DFT results

compound; symmetry; case; method; remark; result
Co2Nb5Ta; No. 139; -; r²SCAN; -; frequency of the lowest Γ-point optical mode (negative values denote imaginary frequencies) 13.81 cm^-1
W2OF8; C2/m; +2.4% biaxial strain in the (001) plane; rVV10; -; frequency of the lowest Γ-point optical mode (negative values denote imaginary frequencies) 26.98 cm^-1
MoWTi2S2Se6; No. 25; (010) biaxial strain, ε = +1%; r2SCAN+D3(BJ); -; frequency of the lowest Γ-point optical mode (negative values denote imaginary frequencies) 22.68 cm^-1
Zn3CdS3Te; No. 156; +0.75% uniaxial deformation along [1-100]; PET-MAD-S 1.6 (machine-learned potential); -; frequency of the lowest Γ-point optical mode (negative values denote imaginary frequencies) 40.82 cm^-1
NaMg4SbBi2; No. 123; -; PBEsol; -; frequency of the lowest Γ-point optical mode (negative values denote imaginary frequencies) 28.90 cm^-1
InSc3N2As2; P3m1; -; PET-MAD-S 1.6 (machine-learned potential); -; frequency of the lowest Γ-point optical mode (negative values denote imaginary frequencies) 20.73 cm^-1
chalcopyrite InAgS2; -; -; PBEsol; -; frequency of the lowest Γ-point optical mode (negative values denote imaginary frequencies) 33.56 cm^-1
NaBrF2; No. 194; -1% uniaxial deformation along [0001]; r²SCAN; -; "frequency of the lowest Γ-point optical mode (negative values denote imaginary frequencies) -44.61 cm^-1; average ε∞ 2.365; long-wavelength refractive index n∞ averaged over polarisation directions 1.538; linear birefringence (e-ray index minus o-ray index) 0.266"
HfNbSe2Te2; P-3m1; -; rVV10; -; frequency of the lowest Γ-point optical mode (negative values denote imaginary frequencies) 25.08 cm^-1
Ga2Cr; No. 191; -; PBEsol; -; frequency of the lowest Γ-point optical mode (negative values denote imaginary frequencies) -25.84 cm^-1
Pt5InAl4; P4/mmm; -; PBEsol; -; frequency of the lowest Γ-point optical mode (negative values denote imaginary frequencies) 19.47 cm^-1
AlZnRhIr; No. 216; -2.4% (110) biaxial strain, out-of-plane dimension fixed; r²SCAN; -; frequency of the lowest Γ-point optical mode (negative values denote imaginary frequencies) 193.0 cm^-1
Cu4IrTi; No. 216; -; PBEsol; -; "frequency of the lowest Γ-point optical mode (negative values denote imaginary frequencies) 89.55 cm^-1; electron-phonon coupling strength λ 0.367; mean free path le of conduction electrons at 300 K 3.323 nm"
Sc2AgAsSe2; No. 119; -; vdW-DF-C09; -; frequency of the lowest Γ-point optical mode (negative values denote imaginary frequencies) 23.71 cm^-1
Cd2Y; No. 191; -; r²SCAN; -; frequency of the lowest Γ-point optical mode (negative values denote imaginary frequencies) 70.12 cm^-1
B5N2P2As; No. 119; at 2.5 GPa; PBEsol; -; frequency of the lowest Γ-point optical mode (negative values denote imaginary frequencies) 169.0 cm^-1
Si2Te; No. 63; at 4 GPa; r2SCAN+rVV10; -; frequency of the lowest Γ-point optical mode (negative values denote imaginary frequencies) 31.05 cm^-1
Al2RhV5; No. 115; -; PBEsol; -; "frequency of the lowest Γ-point optical mode (negative values denote imaginary frequencies) 162.2 cm^-1; basal-plane ρe-ph at 300 K 89.08 μΩ cm; phonon-induced electrical resistivity in the c direction at 300 K 162.4 μΩ cm; electron-phonon coupling strength λ 0.514; mean free path le of conduction electrons at 300 K 2.539 nm"
AlGaInN3; No. 156; at 2.5 GPa; r²SCAN; -; "frequency of the lowest Γ-point optical mode (negative values denote imaginary frequencies) 91.45 cm^-1; orientation-averaged phonon thermal conductivity at 300 K 72.33 W/m-K; κL perpendicular to c at 300 K 86.57 W/m-K; κL along the c axis at 300 K 43.84 W/m-K; average κL at 300 K (isotopically pure) 74.46 W/m-K"
TiAg6Al6; Immm; -; EAM (force field); -; frequency of the lowest Γ-point optical mode (negative values denote imaginary frequencies) -43.87 cm^-1
WMgF6; No. 225; -; PBEsol; -; frequency of the lowest Γ-point optical mode (negative values denote imaginary frequencies) 34.67 cm^-1
Pb2Sn3Si3; No. 156; -; PBEsol; -; frequency of the lowest Γ-point optical mode (negative values denote imaginary frequencies) 28.35 cm^-1
Heusler Rh2MnGe; -; -; r²SCAN; -; frequency of the lowest Γ-point optical mode (negative values denote imaginary frequencies) 181.0 cm^-1
Ni2CoFe; No. 164; -; PBEsol; -; frequency of the lowest Γ-point optical mode (negative values denote imaginary frequencies) 111.0 cm^-1
atokite (SnPd3); -; +3.6% (001) biaxial strain, out-of-plane dimension fixed; AM05; -; frequency of the lowest Γ-point optical mode (negative values denote imaginary frequencies) 83.76 cm^-1
Al2In2PAs3; No. 115; -; HSE06; -; frequency of the lowest Γ-point optical mode (negative values denote imaginary frequencies) 60.88 cm^-1
GaInAuCa; No. 12; -; HSE06; -; frequency of the lowest Γ-point optical mode (negative values denote imaginary frequencies) 63.71 cm^-1
NiPd4Mg5; No. 123; -; MACE-MPA-0 (machine-learned potential); doubtful: it relaxed to a cell whose proportions differ from the given one's by over 8%; frequency of the lowest Γ-point optical mode (negative values denote imaginary frequencies) 58.61 cm^-1
2H-InAs; -; +0.8% uniaxial deformation along [0001]; PET-MAD-S 1.6+D3(BJ) (machine-learned potential); -; frequency of the lowest Γ-point optical mode (negative values denote imaginary frequencies) 48.21 cm^-1
CaMgIn2; Fm-3m; -; SOGGA11; -; frequency of the lowest Γ-point optical mode (negative values denote imaginary frequencies) 65.01 cm^-1
PbLaSbO6; No. 149; at 15 GPa; PBEsol; -; "frequency of the lowest Γ-point optical mode (negative values denote imaginary frequencies) -49.70 cm^-1; average ε∞ 4.450; long-wavelength refractive index n∞ averaged over polarisation directions 2.110; linear birefringence (e-ray index minus o-ray index) -0.146"
GaMnGe; No. 129; applied [110]–[001] shear of +2.25%; HSE12s; doubtful; frequency of the lowest Γ-point optical mode (negative values denote imaginary frequencies) 68.38 cm^-1